r2SCAN+rVV10 gives Bi4LaScY2 in P2/m a free-carrier plasma frequency of 1.80 eV, a r.m.s. Fermi speed of 5.66 ×10⁵ m/s, an electrical resistivity times electron MFP of 89.4 ×10⁻¹⁶ Ω m², a lowest Drude plasma frequency of 1.71 eV, a Drude plasma energy (maximum over directions) of 1.95 eV and a product of resistivity and electron mean free path along the most favourable axis of 77.1 ×10⁻¹⁶ Ω m².

r²SCAN predicts that NiSc3Te2Zr3 in P-62m has a free-carrier plasma frequency of 2.89 eV, a r.m.s. Fermi speed of 2.90 ×10⁵ m/s, an electrical resistivity times electron MFP of 18.2 ×10⁻¹⁶ Ω m², a lowest Drude plasma frequency of 1.93 eV, a Drude plasma energy (maximum over directions) of 4.20 eV and a product of resistivity and electron mean free path along the most favourable axis of 8.77 ×10⁻¹⁶ Ω m².

r²SCAN predicts that GaPdYb in Pnma has a free-carrier plasma frequency of 3.50 eV, a r.m.s. Fermi speed of 3.11 ×10⁵ m/s, an electrical resistivity times electron MFP of 13.9 ×10⁻¹⁶ Ω m², a lowest Drude plasma frequency of 2.44 eV, a Drude plasma energy (maximum over directions) of 4.27 eV and a product of resistivity and electron mean free path along the most favourable axis of 9.23 ×10⁻¹⁶ Ω m².

r²SCAN predicts that Ag4In2Sr3 in C2/m has a free-carrier plasma frequency of 3.14 eV, a r.m.s. Fermi speed of 4.16 ×10⁵ m/s, an electrical resistivity times electron MFP of 23.9 ×10⁻¹⁶ Ω m², a lowest Drude plasma frequency of 2.52 eV, a Drude plasma energy (maximum over directions) of 3.92 eV and a product of resistivity and electron mean free path along the most favourable axis of 16.4 ×10⁻¹⁶ Ω m².

r²SCAN predicts that AsMg2Rh3 in R-3m has a free-carrier plasma frequency of 3.74 eV, a r.m.s. Fermi speed of 3.92 ×10⁵ m/s, an electrical resistivity times electron MFP of 15.1 ×10⁻¹⁶ Ω m², a lowest Drude plasma frequency of 2.86 eV, a Drude plasma energy (maximum over directions) of 5.06 eV and a product of resistivity and electron mean free path along the most favourable axis of 8.93 ×10⁻¹⁶ Ω m².

r²SCAN gives Sb2ScZr2 in P4/mbm a free-carrier plasma frequency of 1.77 eV, a r.m.s. Fermi speed of 2.30 ×10⁵ m/s, an electrical resistivity times electron MFP of 37.9 ×10⁻¹⁶ Ω m², a lowest Drude plasma frequency of 1.31 eV, a Drude plasma energy (maximum over directions) of 2.43 eV and a product of resistivity and electron mean free path along the most favourable axis of 20.6 ×10⁻¹⁶ Ω m².

r²SCAN gives Ni2Sc4Zn5 in P2/m a free-carrier plasma frequency of 3.64 eV, a r.m.s. Fermi speed of 3.88 ×10⁵ m/s, an electrical resistivity times electron MFP of 16.0 ×10⁻¹⁶ Ω m², a lowest Drude plasma frequency of 2.98 eV, a Drude plasma energy (maximum over directions) of 4.33 eV and a product of resistivity and electron mean free path along the most favourable axis of 12.7 ×10⁻¹⁶ Ω m².

r²SCAN gives Cu2HoSi2 in I4/mmm a free-carrier plasma frequency of 5.01 eV, a r.m.s. Fermi speed of 7.95 ×10⁵ m/s, an electrical resistivity times electron MFP of 16.2 ×10⁻¹⁶ Ω m², a lowest Drude plasma frequency of 4.90 eV, a Drude plasma energy (maximum over directions) of 5.07 eV and a product of resistivity and electron mean free path along the most favourable axis of 14.6 ×10⁻¹⁶ Ω m².